Calculated properties

* AlLa<sub>2</sub>O<sub>6</sub>Sc (R-3): r2SCAN meta-GGA ΔE<sub>f</sub> -3.71 eV per atom
* Heusler Fe<sub>2</sub>SiTi: r2SCAN meta-GGA ΔE<sub>f</sub> -0.53 eV per atom
* NaNpO<sub>5</sub>P (C2/c): r2SCAN meta-GGA ΔE<sub>f</sub> -2.89 eV per atom
* B<sub>6</sub>Nb<sub>2</sub>V (P6/mmm): r2SCAN meta-GGA ΔE<sub>f</sub> -0.75 eV per atom
* Cl<sub>7</sub>Dy<sub>2</sub>K (P2<sub>1</sub>/c): r²SCAN+rVV10 ΔE<sub>f</sub> -2.66 eV per atom
* C<sub>5</sub>Si<sub>3</sub>TaTi (P3m1): DFT-LDA (remark: doubtful: it includes the strain energy of another functional's geometry) ΔE<sub>f</sub> -0.07 eV per atom
* AlBa<sub>2</sub>GaH<sub>2</sub>Sn<sub>2</sub> (P3m1): SG4 (remark: doubtful: it includes the strain energy of another functional's geometry) ΔE<sub>f</sub> -0.53 eV per atom
* Ti4SiGeW2C8 (Cm): OFR2 (remark: doubtful: it includes the strain energy of another functional's geometry) ΔE<sub>f</sub> -0.02 eV per atom
* CCaInSr<sub>2</sub> (P4/mmm): HSE06 hybrid DFT ΔE<sub>f</sub> 0.19 eV per atom
* Li4CdGe2S7 (Cc): r2SCAN meta-GGA ΔE<sub>f</sub> -1.02 eV per atom
* Cs5Hg19 (I4/m): r2SCAN meta-GGA ΔE<sub>f</sub> -0.25 eV per atom
* SrHg2Sn2 (I4/mmm): DFT (PBEsol) ΔE<sub>f</sub> -0.39 eV per atom
* Ca2MnRh4As3 (P-4m2): r2SCAN meta-GGA ΔE<sub>f</sub> -0.84 eV per atom
* B<sub>3</sub>F<sub>7</sub>N<sub>2</sub>V<sub>2</sub> (P312): r²SCAN+U+rVV10 ΔE<sub>f</sub> -2.53 eV per atom
* STi<sub>2</sub>Zr (Cmcm): r2SCAN meta-GGA ΔE<sub>f</sub> -0.97 eV per atom
* potassium hexafluoromolybdate(III) (Fm-3m): r²SCAN+U ΔE<sub>f</sub> -2.95 eV per atom
* AgBaGa<sub>3</sub> (I-4m2): HSE06 hybrid DFT ΔE<sub>f</sub> -0.40 eV per atom
* Na<sub>2</sub>O<sub>4</sub>ScTi (P2/m): LAK (remark: doubtful: it includes the strain energy of another functional's geometry) ΔE<sub>f</sub> -2.95 eV per atom
* SnGe2Si3N8 (Cc): DFT (PBEsol) ΔE<sub>f</sub> -0.59 eV per atom
* AuSe<sub>3</sub>SnY (Pnma): r²SCAN+rVV10 ΔE<sub>f</sub> -1.01 eV per atom
* Sc3AlB4 (P-6m2): r2SCAN meta-GGA ΔE<sub>f</sub> -0.73 eV per atom
* MoSi2-type Ti<sub>2</sub>Zn: r2SCAN meta-GGA ΔE<sub>f</sub> -0.19 eV per atom
* SrRhNi (Imma): r²SCAN+rVV10 ΔE<sub>f</sub> -0.14 eV per atom
* lawrencite (ferrous chloride) (R-3m): rev-vdW-DF2 ΔE<sub>f</sub> -0.86 eV per atom [measured: formation enthalpy -341.79 kJ/mol (298.15 K)]
* AgCu₂AsSe₄ (I4̄2m): HSE06 hybrid DFT ΔE<sub>f</sub> -0.22 eV per atom
* titanium nitride fluoride (Pmmn): rev-vdW-DF2 ΔE<sub>f</sub> -2.35 eV per atom
* As<sub>2</sub>GaInO<sub>8</sub> (P-1): DFT-LDA ΔE<sub>f</sub> -1.59 eV per atom
* P<sub>16</sub>PtSb<sub>16</sub>Sn<sub>16</sub>Zn<sub>15</sub> (P1): r²SCAN+rVV10 ΔE<sub>f</sub> -0.14 eV per atom
* MgRu<sub>6</sub>Zr<sub>5</sub> (P-3m1): r2SCAN meta-GGA ΔE<sub>f</sub> -0.64 eV per atom
* BaP<sub>2</sub>S<sub>8</sub>U (P4<sub>2</sub>/mbc): r²SCAN+rVV10 ΔE<sub>f</sub> -1.13 eV per atom
* CaLa2Y (R-3m): r2SCAN meta-GGA ΔE<sub>f</sub> 0.04 eV per atom
* HfIn<sub>2</sub>Zr<sub>9</sub> (Pmmm): r2SCAN meta-GGA ΔE<sub>f</sub> -0.15 eV per atom